Simulation summary

r2SCAN+rVV10 run on PbHgPaBr6 (space group P-31c) finished: asymmetry parameter η of the Pb EFG tensor = 0.00, principal component of the electric field gradient at the bromine site = -9.18 ×10²¹ V/m², asymmetry parameter η of the Br EFG tensor = 0.76, magnitude of CQ(Br) = 68.5 MHz, frequency of the uppermost Br NQR line = 37.4 MHz
DFT-r2SCAN run on BiPdSbO6 (space group P312) finished: volume per atom = 13.2 A^3/atom
DFT-PBEsol run on DyCu4In (space group F-43m), Y-for-Dy substitution, sublattice concentration 1/4 finished: density of electronic states g(E) within roughly 0.4 eV on either side of the Fermi level = 0.830 states/eV per atom, electron spin polarization in an energy window around EF = -68.72 %, total spin magnetic moment of the cell = 14.66 Bohr magnetons, largest atomic spin magnetic moment = 4.728 Bohr magnetons
DFT-r2SCAN run on AuZnIn4 (space group P4/mmm) finished: ⟨V_Bader⟩(Au) = 26.3 Å³, ⟨V_Bader⟩(Zn) = 18.7 Å³, ⟨V_Bader⟩(In) = 24.0 Å³
DFT-r2SCAN run on CsAlF4 (space group P-62m) finished: minimum aluminum–fluorine bond distance d_min = 1.75 Å, minimum cesium–fluorine bond distance d_min = 3.12 Å
r2SCAN+rVV10 run on Cs4SrI6 (space group R-3c) finished: ΔE_hull = 4 meV per atom, atomisation energy per atom = 3.10 eV/atom, mass per unit volume = 4.10 g/cm³, formation energy E_f calculated with spin–orbit coupling (SOC) = -1.833 eV/atom
r2SCAN+rVV10 run on La2Cl3 (space group C2/m) finished: volume per atom = 30.6 A^3/atom
r2SCAN+rVV10 run on BaTl2Sb (space group P4mm) finished: mean Bader charge on barium atoms = 1.27 e, mean Bader charge on thallium atoms = -0.10 e, mean Bader charge on antimony atoms = -1.06 e
DFT-r2SCAN run on CaAgF6 (space group P-1) finished: m*h (∥ [111]) = 0.60 m_0, hole effective mass at 14° from [1−11] = 14 m_0, hole effective mass at 21° from [10−1] = 33 m_0
DFT-r2SCAN run on CoIrS4 (space group P21/c) finished: elastic stiffness constant C46 = 0.4 GPa
DFT-r2SCAN run on Rb3Au2I (space group I4/mmm) finished: n(Rb 4p) per atom summed over filled states = 6.0, rubidium 4p band centre (filled states only, valence band top at zero) = -9.98 eV, n(Au 5d) per atom summed over filled states = 10, gold 5d band centre (filled states only, valence band top at zero) = -0.99 eV, n(I 5p) per atom summed over filled states = 5.7, iodine 5p band centre (filled states only, valence band top at zero) = -1.09 eV
DFT-r2SCAN run on Pd5AlTe (space group P4/mmm) finished: unscreened Drude plasma energy = 3.37 eV, −Re(ε)/Im(ε) at a wavelength of 633 nm = 0.54, solar absorptance αs (opaque) = 36 %, luminous transmittance of a 10 nm thick film = 23 %, width of the photon-energy range with hyperbolic dispersion = 0.00 eV, mean ε2 over 800–2500 nm (interband only, no Drude term) = 46
r2SCAN+rVV10 run on Na4EuGe2Te6 (space group C2) finished: ⟨V_Bader⟩(Na) = 10.4 Å³, ⟨V_Bader⟩(Eu) = 22.4 Å³, ⟨V_Bader⟩(Ge) = 19.7 Å³, ⟨V_Bader⟩(Te) = 50.5 Å³
DFT-r2SCAN run on BaNi2Zn9 (space group I41/amd) finished: L* value = 82, CIE a* = -1, b* = 1, chroma C* = 1
DFT-r2SCAN run on ScZr3Rh4 (space group Pmmm) finished: reflectance at 450 nm = 34 %, reflectance at 550 nm = 39 %, reflectance at 633 nm = 50 %, reflectance at 650 nm = 52 %
DFT-r2SCAN run on VAlB4 (space group P6/mmm) finished: ⟨V_Bader⟩(V) = 8.5 Å³, ⟨V_Bader⟩(Al) = 4.0 Å³, ⟨V_Bader⟩(B) = 9.1 Å³
DFT-HSE06 run on RhSn2 (space group Fm-3m) finished: E_f = -0.54 eV/atom
DFT-r2SCAN run on ordered Hf0.75Zr0.25O2 (space group P-1), at T = 300 K finished: lattice thermal conductivity κL in the a direction = 9.6 W/m·K, lattice thermal conductivity along the b axis = 8.4 W/m·K, κL,c = 10 W/m·K
r2SCAN with HSE06's shift run on melt-quenched amorphous hafnium tantalum niobium aluminum oxide (Ta/(Hf+Ta+Nb+Al) = 0.22, Nb/(Hf+Ta+Nb+Al) = 0.13, Al/(Hf+Ta+Nb+Al) = 0.08) (remark: a learned potential made the glass) finished: calculated Tauc optical gap = 4.297 eV, RI at 633 nm = 2.122
DFT-r2SCAN run on Y2TaNi9 (space group P4/mmm) finished: yttrium 4d density of states at the Fermi energy per eV per yttrium atom = 0.092, tantalum 5d density of states at the Fermi energy per eV per tantalum atom = 0.16, nickel 3d density of states at the Fermi energy per eV per nickel atom = 0.21
DFT-r2SCAN run on MgPb2SSe2(11-20) surface (space group P3m1), 4.1 Å thick finished: surface electron affinity χ = 2.81 eV
DFT-r2SCAN run on Mo2RuB2 (space group Pnnm), dilute La impurity (remark: it replaces Mo; with a chemical potential of -0.34 eV for the replaced atom) finished: E_sol relative to the pure solute element = 2.57 eV
r2SCAN with spin–orbit coupling run on YMo2Fe10 (space group Immm) finished: orbital moment of Y for c-axis magnetisation = -0.002 Bohr magnetons
r2SCAN+U run on SrMoO3 (space group P-1) finished: minimum molybdenum–oxygen bond distance d_min = 1.99 Å, minimum strontium–oxygen bond distance d_min = 2.53 Å
r2SCAN+rVV10 run on C7H14INaO6 (space group C2221) finished: ⟨V_Bader⟩(Na) = 8.2 Å³, ⟨V_Bader⟩(H) = 5.6 Å³, ⟨V_Bader⟩(C) = 6.6 Å³, ⟨V_Bader⟩(O) = 15.5 Å³, ⟨V_Bader⟩(I) = 53.7 Å³
DFT-r2SCAN run on Bi14O20(SO4) (space group Cm) (remark: has imaginary modes; without LO-TO splitting) finished: highest-frequency Γ mode without LO–TO splitting = 1104 cm-1
DFT-r2SCAN run on Al2PAs (space group I-42d) finished: calculated bandgap = 1.84 eV
DFT-r2SCAN run on MnNi5 (space group Amm2) finished: n(Mn 3d) per atom summed over filled states = 5.7, EF-referenced center of mass of the occupied Mn 3d partial DOS = -2.62 eV, n(Ni 3d) per atom summed over filled states = 8.8, EF-referenced center of mass of the occupied Ni 3d partial DOS = -2.27 eV
DFT-r2SCAN run on CdPtF6 (space group R-3), at T = 300 K finished: lattice heat conductivity = 2.9 W/m·K, kL (no isotope scattering) = 2.9 W/m·K, phonon thermal conductivity for a grain size of 100 nm = 2.3 W/m·K, thermal diffusivity due to phonons = 1.2 mm²/s, CV per unit volume = 2.49 MJ/(m³ K), anharmonic linewidth/frequency (heat-capacity-weighted, %) = 4.8
DFT-r2SCAN run on Na2Hg2TeSe (space group C2/m) finished: average high-frequency dielectric constant = 6.426, n∞ (orientational average) = 2.535
DFT-r2SCAN run on Ca4Pd2Au3 (space group P-3m1) finished: N(EF) with SOC = 0.37 per eV per atom
DFT-r2SCAN run on Ni2RuIr (space group I-4m2) (remark: metallic, and in good metals electrons carry most of the heat) finished: K/μ = 1.99, longitudinal wave velocity = 5.96 km s⁻¹, transverse elastic wave velocity vt = 3.27 km s⁻¹, Debye velocity = 3.64 km s⁻¹, Debye temperature (ΘD) = 471 K, minimum lattice thermal conductivity = 1.3 W/m·K